First-principles data

Task: estimate the DFT (PBE) result for Pb2O(SO4) (space group C2/m).
Answer: cell volume (Z = 4) 532.8 Å³

Task: estimate the DFT (LDA) result for NaAgTe (space group #129).
Answer: unit cell volume (Z = 2) 142.2 Å³

Q: What does PBE+D3(BJ) give for NbWSe₂Te₂ (space group #156)?
A: The unit cell volume (6 atoms) is 134.7 Å³.

Q: What does r²SCAN+D3(BJ) give for MgAl₂Se₄ (space group #121)?
A: The volume of the conventional unit cell is 346.6 Å³ and the number of atoms in the cell is 14.

Q: What does DFT (r2SCAN) give for CaPdGe (space group #62)?
A: The cell volume is 238.0 Å³, the number of formula units Z is 4 and the volume per atom is 19.83 Å³.

Q: What does DFT (LDA) give for rock-salt PbTe (space group Fm-3m)?
A: The volume of the conventional unit cell (Z = 4) is 256.5 Å³ and the volume per atom is 32.06 Å³.

Task: estimate the RPBE result for Pd₂ZrIn (space group #225).
Answer: volume of the conventional unit cell 298.2 Å³ and number of atoms in the cell 16

Task: estimate the DFT (r2SCAN) result for RbPt₄Ga₄ (space group #87).
Answer: volume of the conventional unit cell 362.5 Å³ and number of formula units Z 2